First-principles data

Al6Te7 [P2_1/m, #11] / PBEsol / unit-cell volume 664.6 Å³ / number of atoms in the cell 26 / volume per atom 25.56 Å³
InScN2 [Amm2, #38] / PBEsol / unit-cell volume 285.3 Å³ / number of formula units Z 6 / volume per atom 11.89 Å³
Ge2Sb2S5 [Cm, #8] / PBEsol / unit-cell volume 402.3 Å³ / number of formula units Z 2
ZrHf4S9Te [P3m1, #156] / LDA / unit-cell volume 320.8 Å³ / number of formula units Z 1
CdZnF4 [Cmmm] / PBE+U / unit-cell volume 162.4 Å³ / number of formula units Z 2
CuBaTeF [P4/nmm, #129] / revTPSS / unit-cell volume 179.7 Å³ / number of atoms in the cell 8
Te2Se4 [P-1] / r2SCAN+rVV10 / unit-cell volume 176.9 Å³ / number of atoms in the cell 6
Pt2CuAl [I4/mmm] / PBEsol / unit-cell volume (Z = 2) 108.9 Å³